{"formula": "monoclinic Ac3KCs2Te6", "sg": "No. 12", "xc": "r2SCAN", "mean electronic relative permittivity": 5.033, "long-wavelength refractive index (mean over directions)": 2.244}